DFT results

CuLaCa [I4mm, #107] by r2SCAN+rVV10 -> magnetic moment on the calcium atom 0.06 Bohr magnetons, magnetic moment on the lanthanum atom 0.08 Bohr magnetons, magnetic moment on the copper atom 0.04 Bohr magnetons
KHg2ZnF8 [P-1] by r²SCAN -> magnetic moment on the mercury atom 0.14 Bohr magnetons, magnetic moment on the zinc atom 0.09 Bohr magnetons
MnTl2Br4Cl [P4/mmm, #123] by r2SCAN+U+rVV10 -> magnetic moment on the manganese atom 4.02 Bohr magnetons, magnetic moment on the bromine atom -0.07 Bohr magnetons
UKRb2Cl6 [C2/m, #12] by r2SCAN+U -> magnetic moment on the uranium atom 2.72 Bohr magnetons
NiSr4Sb3O12 [Im-3m, #229] by r2SCAN+U -> magnetic moment on the nickel atom 1.68 Bohr magnetons
TiCe3Na3S8 [R-3m, #166] by r²SCAN -> magnetic moment on the cerium atom 0.95 Bohr magnetons, magnetic moment on the titanium atom 0.10 Bohr magnetons
Pt4Ni3V [I4/mmm, #139] by r²SCAN -> magnetic moment on the vanadium atom -0.81 Bohr magnetons, magnetic moment on the platinum atom 0.20 Bohr magnetons
Fe5NiO8 [C2/m, #12] by r2SCAN+U -> magnetic moment on the nickel atom 1.66 Bohr magnetons